{"formula": "Ca2Ni4RhSb3", "sg": "P-4m2", "xc": "r2SCAN", "plasma frequency [eV]": 3.27, "root-mean-square Fermi velocity [×10⁵ m/s]": 3.07, "bulk resistivity × electron mean free path [×10⁻¹⁶ Ω m²]": 15.4, "smallest principal plasma frequency [eV]": 1.36, "maximum Drude plasma frequency [eV]": 3.89, "ρ × λ (best axis) [×10⁻¹⁶ Ω m²]": 11.1}
{"formula": "strontium lanthanum platinum oxide (Sr2LaPtO6)", "sg": "Fm-3m", "xc": "r2SCAN", "plasma frequency [eV]": 1.86, "root-mean-square Fermi velocity [×10⁵ m/s]": 2.36, "bulk resistivity × electron mean free path [×10⁻¹⁶ Ω m²]": 35.0, "degree of transport spin polarisation [%]": -99}
{"formula": "Lu3Ni8Al", "sg": "P63/mmc", "xc": "r2SCAN", "plasma frequency [eV]": 2.36, "root-mean-square Fermi velocity [×10⁵ m/s]": 1.96, "bulk resistivity × electron mean free path [×10⁻¹⁶ Ω m²]": 19.0, "smallest principal plasma frequency [eV]": 2.09, "maximum Drude plasma frequency [eV]": 2.83, "ρ × λ (best axis) [×10⁻¹⁶ Ω m²]": 13.2}
{"formula": "intermetallic CaZn3In", "sg": "Cmme", "xc": "r2SCAN", "plasma frequency [eV]": 6.00, "root-mean-square Fermi velocity [×10⁵ m/s]": 8.70, "bulk resistivity × electron mean free path [×10⁻¹⁶ Ω m²]": 12.5, "smallest principal plasma frequency [eV]": 5.90, "maximum Drude plasma frequency [eV]": 6.11, "ρ × λ (best axis) [×10⁻¹⁶ Ω m²]": 12.0}
{"formula": "ScZrIrZn", "sg": "F-43m", "xc": "r2SCAN", "plasma frequency [eV]": 2.83, "root-mean-square Fermi velocity [×10⁵ m/s]": 3.73, "bulk resistivity × electron mean free path [×10⁻¹⁶ Ω m²]": 24.5}
{"formula": "calcium gallium germanide (Ca3Ga4Ge2)", "sg": "P-62m", "xc": "r2SCAN", "plasma frequency [eV]": 4.12, "root-mean-square Fermi velocity [×10⁵ m/s]": 6.28, "bulk resistivity × electron mean free path [×10⁻¹⁶ Ω m²]": 19.6, "smallest principal plasma frequency [eV]": 3.72, "maximum Drude plasma frequency [eV]": 4.82, "ρ × λ (best axis) [×10⁻¹⁶ Ω m²]": 14.4}
{"formula": "intermetallic FeRu3", "sg": "Pmmn", "xc": "r2SCAN", "plasma frequency [eV]": 4.06, "root-mean-square Fermi velocity [×10⁵ m/s]": 3.24, "bulk resistivity × electron mean free path [×10⁻¹⁶ Ω m²]": 10.4, "smallest principal plasma frequency [eV]": 3.26, "maximum Drude plasma frequency [eV]": 4.63, "ρ × λ (best axis) [×10⁻¹⁶ Ω m²]": 7.85}
{"formula": "intermetallic Mg2Ag2Au5", "sg": "P-1", "xc": "r2SCAN", "plasma frequency [eV]": 6.83, "root-mean-square Fermi velocity [×10⁵ m/s]": 10.8, "bulk resistivity × electron mean free path [×10⁻¹⁶ Ω m²]": 11.9, "smallest principal plasma frequency [eV]": 6.16, "maximum Drude plasma frequency [eV]": 7.43, "ρ × λ (best axis) [×10⁻¹⁶ Ω m²]": 10.1}
{"formula": "intermetallic Hf6PtBi2", "sg": "P-62m", "xc": "r2SCAN", "plasma frequency [eV]": 3.39, "root-mean-square Fermi velocity [×10⁵ m/s]": 4.41, "bulk resistivity × electron mean free path [×10⁻¹⁶ Ω m²]": 19.1, "smallest principal plasma frequency [eV]": 1.54, "maximum Drude plasma frequency [eV]": 5.46, "ρ × λ (best axis) [×10⁻¹⁶ Ω m²]": 7.43}
{"formula": "cobalt tantalum sulfide (Co2TaS3)", "sg": "P21/m", "xc": "r²SCAN+rVV10", "plasma frequency [eV]": 0.40, "root-mean-square Fermi velocity [×10⁵ m/s]": 2.28, "bulk resistivity × electron mean free path [×10⁻¹⁶ Ω m²]": 815, "smallest principal plasma frequency [eV]": 0.10, "maximum Drude plasma frequency [eV]": 0.67, "ρ × λ (best axis) [×10⁻¹⁶ Ω m²]": 314}
{"formula": "NiCuSb2", "sg": "P-3m1", "xc": "r2SCAN", "plasma frequency [eV]": 6.23, "root-mean-square Fermi velocity [×10⁵ m/s]": 8.83, "bulk resistivity × electron mean free path [×10⁻¹⁶ Ω m²]": 11.7, "smallest principal plasma frequency [eV]": 5.15, "maximum Drude plasma frequency [eV]": 6.70, "ρ × λ (best axis) [×10⁻¹⁶ Ω m²]": 10.4}
{"formula": "YPd5As2", "sg": "Immm", "xc": "r2SCAN", "plasma frequency [eV]": 3.15, "root-mean-square Fermi velocity [×10⁵ m/s]": 3.52, "bulk resistivity × electron mean free path [×10⁻¹⁶ Ω m²]": 18.9, "smallest principal plasma frequency [eV]": 2.90, "maximum Drude plasma frequency [eV]": 3.28, "ρ × λ (best axis) [×10⁻¹⁶ Ω m²]": 16.9}
{"formula": "La2IrPtIn4", "sg": "Amm2", "xc": "r2SCAN", "plasma frequency [eV]": 3.37, "root-mean-square Fermi velocity [×10⁵ m/s]": 4.13, "bulk resistivity × electron mean free path [×10⁻¹⁶ Ω m²]": 19.6, "smallest principal plasma frequency [eV]": 3.30, "maximum Drude plasma frequency [eV]": 3.46, "ρ × λ (best axis) [×10⁻¹⁶ Ω m²]": 19.0}
{"formula": "Pd8Se2Te", "sg": "C2/m", "xc": "r2SCAN", "plasma frequency [eV]": 3.45, "root-mean-square Fermi velocity [×10⁵ m/s]": 4.03, "bulk resistivity × electron mean free path [×10⁻¹⁶ Ω m²]": 17.5, "smallest principal plasma frequency [eV]": 2.47, "maximum Drude plasma frequency [eV]": 3.95, "ρ × λ (best axis) [×10⁻¹⁶ Ω m²]": 13.2}
{"formula": "Nb3V8Au", "sg": "P3m1", "xc": "r2SCAN", "plasma frequency [eV]": 2.62, "root-mean-square Fermi velocity [×10⁵ m/s]": 1.93, "bulk resistivity × electron mean free path [×10⁻¹⁶ Ω m²]": 15.3, "smallest principal plasma frequency [eV]": 1.70, "maximum Drude plasma frequency [eV]": 2.97, "ρ × λ (best axis) [×10⁻¹⁶ Ω m²]": 12.2}
{"formula": "intermetallic MnPt5", "sg": "P4/mmm", "xc": "r2SCAN", "plasma frequency [eV]": 4.83, "root-mean-square Fermi velocity [×10⁵ m/s]": 3.42, "bulk resistivity × electron mean free path [×10⁻¹⁶ Ω m²]": 9.14, "smallest principal plasma frequency [eV]": 2.83, "maximum Drude plasma frequency [eV]": 5.56, "ρ × λ (best axis) [×10⁻¹⁶ Ω m²]": 7.30}
{"formula": "FeSeTe", "sg": "Pmn21", "xc": "r2SCAN", "plasma frequency [eV]": 2.14, "root-mean-square Fermi velocity [×10⁵ m/s]": 3.61, "bulk resistivity × electron mean free path [×10⁻¹⁶ Ω m²]": 43.8, "smallest principal plasma frequency [eV]": 1.75, "maximum Drude plasma frequency [eV]": 2.46, "ρ × λ (best axis) [×10⁻¹⁶ Ω m²]": 34.4}
{"formula": "intermetallic IrPd3Al4", "sg": "P4/mmm", "xc": "r2SCAN", "plasma frequency [eV]": 6.34, "root-mean-square Fermi velocity [×10⁵ m/s]": 8.93, "bulk resistivity × electron mean free path [×10⁻¹⁶ Ω m²]": 11.2, "smallest principal plasma frequency [eV]": 6.22, "maximum Drude plasma frequency [eV]": 6.58, "ρ × λ (best axis) [×10⁻¹⁶ Ω m²]": 11.2}
{"formula": "intermetallic MnAu6Ga2", "sg": "C2/c", "xc": "r2SCAN", "plasma frequency [eV]": 5.12, "root-mean-square Fermi velocity [×10⁵ m/s]": 7.64, "bulk resistivity × electron mean free path [×10⁻¹⁶ Ω m²]": 15.5, "smallest principal plasma frequency [eV]": 4.29, "maximum Drude plasma frequency [eV]": 5.88, "ρ × λ (best axis) [×10⁻¹⁶ Ω m²]": 12.0}
{"formula": "strontium cadmium ruthenium oxide (Sr2CdRuO6)", "sg": "C2/m", "xc": "r2SCAN", "plasma frequency [eV]": 0.92, "root-mean-square Fermi velocity [×10⁵ m/s]": 0.87, "bulk resistivity × electron mean free path [×10⁻¹⁶ Ω m²]": 56.0, "smallest principal plasma frequency [eV]": 0.84, "maximum Drude plasma frequency [eV]": 1.02, "ρ × λ (best axis) [×10⁻¹⁶ Ω m²]": 46.5}
{"formula": "intermetallic Rh5Zn4In", "sg": "P4/mmm", "xc": "r2SCAN", "plasma frequency [eV]": 6.16, "root-mean-square Fermi velocity [×10⁵ m/s]": 7.20, "bulk resistivity × electron mean free path [×10⁻¹⁶ Ω m²]": 9.78, "smallest principal plasma frequency [eV]": 5.26, "maximum Drude plasma frequency [eV]": 6.56, "ρ × λ (best axis) [×10⁻¹⁶ Ω m²]": 8.50}
{"formula": "MnNiIr2", "sg": "I4/mmm", "xc": "r2SCAN", "plasma frequency [eV]": 4.99, "root-mean-square Fermi velocity [×10⁵ m/s]": 4.07, "bulk resistivity × electron mean free path [×10⁻¹⁶ Ω m²]": 9.10, "smallest principal plasma frequency [eV]": 3.74, "maximum Drude plasma frequency [eV]": 5.50, "ρ × λ (best axis) [×10⁻¹⁶ Ω m²]": 7.81}
{"formula": "scandium platinum phosphide (ScPt7P2)", "sg": "I4/mmm", "xc": "r2SCAN", "plasma frequency [eV]": 4.41, "root-mean-square Fermi velocity [×10⁵ m/s]": 6.95, "bulk resistivity × electron mean free path [×10⁻¹⁶ Ω m²]": 19.0, "smallest principal plasma frequency [eV]": 4.27, "maximum Drude plasma frequency [eV]": 4.67, "ρ × λ (best axis) [×10⁻¹⁶ Ω m²]": 17.2}
{"formula": "Ta2NbCo9", "sg": "R-3m", "xc": "r2SCAN", "plasma frequency [eV]": 2.80, "root-mean-square Fermi velocity [×10⁵ m/s]": 2.20, "bulk resistivity × electron mean free path [×10⁻¹⁶ Ω m²]": 18.0, "smallest principal plasma frequency [eV]": 2.58, "maximum Drude plasma frequency [eV]": 2.91, "ρ × λ (best axis) [×10⁻¹⁶ Ω m²]": 17.0}
{"formula": "iridium indium antimonide (IrInSb)", "sg": "F-43m", "xc": "r2SCAN", "plasma frequency [eV]": 5.66, "root-mean-square Fermi velocity [×10⁵ m/s]": 7.89, "bulk resistivity × electron mean free path [×10⁻¹⁶ Ω m²]": 12.4}
{"formula": "Zr2CS", "sg": "R3m", "xc": "r2SCAN", "plasma frequency [eV]": 1.36, "root-mean-square Fermi velocity [×10⁵ m/s]": 3.70, "bulk resistivity × electron mean free path [×10⁻¹⁶ Ω m²]": 105, "smallest principal plasma frequency [eV]": 1.03, "maximum Drude plasma frequency [eV]": 1.49, "ρ × λ (best axis) [×10⁻¹⁶ Ω m²]": 88.4}
{"formula": "lanthanum zinc silicide (LaZn2Si2)", "sg": "I4/mmm", "xc": "r2SCAN", "plasma frequency [eV]": 5.30, "root-mean-square Fermi velocity [×10⁵ m/s]": 7.70, "bulk resistivity × electron mean free path [×10⁻¹⁶ Ω m²]": 14.1, "smallest principal plasma frequency [eV]": 4.07, "maximum Drude plasma frequency [eV]": 7.14, "ρ × λ (best axis) [×10⁻¹⁶ Ω m²]": 7.59}
{"formula": "intermetallic MgCuAgAu", "sg": "P4/nmm", "xc": "r2SCAN", "plasma frequency [eV]": 7.42, "root-mean-square Fermi velocity [×10⁵ m/s]": 11.0, "bulk resistivity × electron mean free path [×10⁻¹⁶ Ω m²]": 10.2, "smallest principal plasma frequency [eV]": 7.38, "maximum Drude plasma frequency [eV]": 7.49, "ρ × λ (best axis) [×10⁻¹⁶ Ω m²]": 10.1}
{"formula": "ZrPt4Al3", "sg": "R-3m", "xc": "r2SCAN", "plasma frequency [eV]": 4.57, "root-mean-square Fermi velocity [×10⁵ m/s]": 6.41, "bulk resistivity × electron mean free path [×10⁻¹⁶ Ω m²]": 17.1, "smallest principal plasma frequency [eV]": 3.90, "maximum Drude plasma frequency [eV]": 4.88, "ρ × λ (best axis) [×10⁻¹⁶ Ω m²]": 15.6}
{"formula": "intermetallic MgCu3", "sg": "I4/mmm", "xc": "r2SCAN", "plasma frequency [eV]": 8.61, "root-mean-square Fermi velocity [×10⁵ m/s]": 11.2, "bulk resistivity × electron mean free path [×10⁻¹⁶ Ω m²]": 7.53, "smallest principal plasma frequency [eV]": 8.46, "maximum Drude plasma frequency [eV]": 8.90, "ρ × λ (best axis) [×10⁻¹⁶ Ω m²]": 7.05}
{"formula": "YSc2AgO", "sg": "P4/mmm", "xc": "r2SCAN", "plasma frequency [eV]": 2.47, "root-mean-square Fermi velocity [×10⁵ m/s]": 2.19, "bulk resistivity × electron mean free path [×10⁻¹⁶ Ω m²]": 19.7, "smallest principal plasma frequency [eV]": 2.20, "maximum Drude plasma frequency [eV]": 2.94, "ρ × λ (best axis) [×10⁻¹⁶ Ω m²]": 14.9}
{"formula": "lanthanum platinum antimonide (LaPtSb)", "sg": "P63/mmc", "xc": "r²SCAN+rVV10", "plasma frequency [eV]": 1.85, "root-mean-square Fermi velocity [×10⁵ m/s]": 3.58, "bulk resistivity × electron mean free path [×10⁻¹⁶ Ω m²]": 60.2, "smallest principal plasma frequency [eV]": 1.13, "maximum Drude plasma frequency [eV]": 2.12, "ρ × λ (best axis) [×10⁻¹⁶ Ω m²]": 47.7}